PBEsol+U run on HMnOCl [Cmc2₁] finished: magnetic moment = 0.00 μB/formula unit
r²SCAN run on Hf₃MnPt₁₂ [P4/mmm] (remark: the magnetic order is undecided) finished: total spin moment = 4.86 μB/formula unit
r²SCAN+rVV10 run on NpO2Br2 [I4/mmm] finished: net magnetic moment = 0.00 μB/formula unit
r²SCAN run on SrTi₂OF₅ [I4mm] finished: magnetic moment = 0.00 μB per formula unit
r²SCAN+rVV10 run on Be₂AlSbTe₂ [Pmmm] finished: total magnetic moment = 0.00 μB per formula unit
r²SCAN run on BaMgMnBi₂ [I4̄m2] finished: total spin moment per formula unit = 0.00 μB
r²SCAN run on ZnAl2P2S [Pmn21] finished: total spin moment = 0.00 μB/formula unit
r²SCAN run on KNa₂LaPd₆B₂ [R3m] finished: total magnetic moment = 0.00 μB per formula unit